Calculated properties

PdAuZnGa (P4/nmm); r2SCAN; cell volume V 121.3 Å³; number of formula units Z 2; volume per atom 15.16 Å³
Mg5AgIn (P4/mmm, tetragonal); PBEsol; cell volume V 152.4 Å³; number of atoms in the cell 7